Be1 Te2 Zn1 (P3m1) by r2SCAN+rVV10 shifted to the HSE06 gap → calculated energy difference ΔE (absorption onset minus band gap) 0.45 eV, energy at which direct absorption first reaches 10 per micrometre 3.88 eV, α_dir(589 nm) 0.00 per μm, theoretical maximum power conversion efficiency of a 0.5 μm thick solar cell from direct absorption 4.4 %
La2Pt3ZnGe4 (P-4m2) by DFT (r2SCAN) → volume per atom 19.5 A^3/atom
In1 Rh3 Sc2 (10-13) surface (P-3m1) by DFT (r2SCAN) → E_vac − EF 3.88 eV
Cs2KBaPb2Po(CO3)2F3 (P3m1) by DFT (r2SCAN) → calculated bandgap 1.54 eV
Cd2 Cs2 Pb1 Te4 (C2/m) by hybrid DFT (HSE06) → calculated bandgap 1.87 eV
F8 K1 Tl3 Zn2 (P-3m1) by DFT (r2SCAN) → formation energy from the elements -2.30 eV per atom
As4 Sn3 (P-43m) by HSE06 with spin–orbit coupling → intrinsic carrier density at 600 K 2.6e+15 cm^-3, intrinsic carrier density at 900 K 1.7e+17 cm^-3
Ba1 Co1 Nd2 O5 (Immm) by r2SCAN+U → net moment of the non-4f electrons 0.00 μB per formula unit
ScPt2Si2 (I4/mmm), on the lattice of ScNi2Si2 by SevenNet-l3i5 (machine-learned potential) → lowest zone-centre optic mode frequency (negative when imaginary) 90.06 cm⁻¹
Cu1 La1 Rh1 Zn1 (R3m) by DFT (r2SCAN) → real permittivity ε′ at 633 nm -4.3, ε2 at 633 nm 21
Ag1 Al2 La1 (R-3m) by DFT (r2SCAN) → La 5d partial density of states at the Fermi level per eV per La atom 0.93, La 4f partial density of states at the Fermi level per eV per La atom 0.081, Ag 4d partial density of states at the Fermi level per eV per Ag atom 0.068, Al 3p partial density of states at the Fermi level per eV per Al atom 0.34
ordered inverse spinel Mg2TiO4, hole-type charge carriers by HSE06 with spin–orbit coupling → thermopower at 600 K for a doping level of 1e+18 cm⁻³ 832 uV/K, thermopower at 600 K for a doping level of 1e+19 cm⁻³ 633 uV/K, thermopower at 600 K for a doping level of 1e+20 cm⁻³ 435 uV/K, thermopower at 600 K for a doping level of 1e+21 cm⁻³ 238 uV/K